First-principles data

Zr2AuSb3 in P-4m2; DFT-r2SCAN; real relative permittivity (n² − k²) at 633 nm: 0.08; imaginary permittivity ε″ at 633 nm: 16
Ba₂AgAu₄Ge₃ in P4̄m2, No. 115; DFT-r2SCAN; calculated density: 9.99 g/cm³
diyttrium carbide (0001) (R3̄m) grown on indium monoselenide (0001) (R3m); r2SCAN+rVV10; shortest interatomic distance across the interface: 2.93 Å; interface dipole Δ: -0.19 eV
LiScIn₄S₈ in R3m, No. 160; DFT-r2SCAN; ΔE(VB1–VB2): 0.00 eV
K₃SH in Pm3̄m, No. 221; SCAN+rVV10; ΔEf: -0.84 eV/atom
Ca₁₀(PO₄)₆S in P3̄, No. 147; DFT-r2SCAN; net magnetic moment μ: 0.00 μ_B/atom
Ho4B6O15 in C2/c; DFT-r2SCAN; ΔEf: -3.22 eV/atom
Ru₂ZnB in Cmcm, No. 63; DFT-r2SCAN (remark: metallic, and in good metals electrons carry most of the heat); B/G: 2.10; longitudinal wave velocity: 6.32 km/s; transverse elastic wave velocity vt: 3.41 km/s; Debye sound velocity vD: 3.81 km/s; Debye temp.: 499 K; lower limit of lattice thermal conductivity: 1.4 W/m-K
C₁₀H₅BrCl₂N₂ in P2₁, No. 4; r2SCAN+rVV10; formation energy relative to the convex hull: 307 meV per atom; cohesive energy per atom: 5.10 eV/atom; calculated density: 1.97 g/cm³
Au₂AgCu₂Sn in P4̄m2, No. 115; BEEF-vdW; average volume per atom: 20.6 Å3/atom
La₂CuAlS₅ in Cmc2₁, No. 36; DFT-r2SCAN; B/G: 1.93; longitudinal wave velocity: 5.16 km/s; transverse elastic wave velocity vt: 2.86 km/s; Debye sound velocity vD: 3.18 km/s; Debye temp.: 342 K; lower limit of lattice thermal conductivity: 0.79 W/m-K
rock-salt CsF in Fm-3m, (210) surface, ending in half a plane of CsF over CsF; DFT-r2SCAN; out-of-plane displacement of outer cesium atoms (positive away from the slab centre): -0.04 Å; out-of-plane displacement of outer fluorine atoms (positive away from the slab centre): -0.17 Å